1. calcite-type zinc(II) carbonate, at 3 GPa: HSE06+BSE binding energy of the first direct exciton 1.599 eV, EX (lowest bright state) 6.074 eV, n at 589 nm including e–h interaction 1.844; vs observed: ZnCO3 (R-3c) at ambient pressure: refractive index = 1.7
2. BaBe2ZnB2O6F2 (space group P-3), at 2 GPa: HSE06+BSE binding energy of the first direct exciton 1.258 eV, n at 589 nm including e–h interaction 1.765
3. BeO (space group I4/m): G0W0+BSE binding energy of the first direct exciton 0.776 eV, EX (lowest bright state) 8.948 eV, n at 589 nm including e–h interaction 1.643; vs observed: BeO (bromellite (wurtzite type), P63mc): refractive index = 1.719 (at 589 nm); BeO (wurtzite, P63mc): exciton binding energy = 175 meV
4. Ba2SnF8 (space group C2/m): HSE06+BSE binding energy of the first direct exciton 1.684 eV, EX (lowest bright state) 5.344 eV, n at 589 nm including e–h interaction 1.533
5. Freon 13 (space group Cmc21), at 8 GPa: HSE06+BSE binding energy of the first direct exciton 3.298 eV, EX (lowest bright state) 7.325 eV, n at 589 nm including e–h interaction 1.638
6. CsClF6 (space group R-3), +0.8% biaxial strain in the (0001) plane: HSE06+BSE binding energy of the first direct exciton 3.002 eV, EX (lowest bright state) 2.467 eV
7. SrPbSn2O6 (space group R3), +1.6% uniaxial strain along [0001], other dimensions held: HSE06+BSE binding energy of the first direct exciton 0.477 eV, EX (lowest bright state) 3.428 eV, n at 589 nm including e–h interaction 2.224
8. LuZrTaO6 (space group P42nm): HSE06+BSE (remark: doubtful) binding energy of the first direct exciton 0.527 eV, n at 589 nm including e–h interaction 2.244
9. Mg3Nb2O8 (space group C2/m): HSE06+BSE binding energy of the first direct exciton 1.726 eV, EX (lowest bright state) 4.801 eV, n at 589 nm including e–h interaction 1.957
10. PbZn2O3 (space group Immm), at 10 GPa: HSE06+BSE binding energy of the first direct exciton 0.324 eV, EX (lowest bright state) 2.615 eV, n at 589 nm including e–h interaction 2.769
11. barium molybdate(VI) (space group I41/a), on the lattice of PbMoO4: HSE06+BSE binding energy of the first direct exciton 1.701 eV, EX (lowest bright state) 4.084 eV, n at 589 nm including e–h interaction 2.029
12. NaSbW2O8 (space group I-4): HSE06+BSE binding energy of the first direct exciton 0.546 eV, EX (lowest bright state) 3.343 eV, n at 589 nm including e–h interaction 2.499
13. ordered Sc0.125Al0.75Ga0.125N (space group P3m1): HSE06+BSE binding energy of the first direct exciton 0.589 eV, EX (lowest bright state) 3.716 eV, optical reflectance for 589 nm light 14.82 %, refractive index at 589 nm 2.252
14. SrPbTi2O6 (space group Pmm2), on the lattice of CaPbTi2O6: HSE06+BSE binding energy of the first direct exciton 0.456 eV, n at 589 nm including e–h interaction 2.339; vs observed: Pb0.5Sr0.5TiO3 (alloy): refractive index = 2.27 (film, at 532 nm)
15. Sn2ZrF8 (space group C2/m), +2.4% biaxial strain in the (001) plane, other dimensions held: HSE06+BSE binding energy of the first direct exciton 1.069 eV, EX (lowest bright state) 4.471 eV, n at 589 nm including e–h interaction 1.866
16. Na2TeF6 (space group P312): HSE06+BSE binding energy of the first direct exciton 1.896 eV, EX (lowest bright state) 3.063 eV, strong optical absorption onset E_onset at 10 μm⁻¹ 2.947 eV, optical reflectance for 589 nm light 6.749 %, refractive index at 589 nm 1.702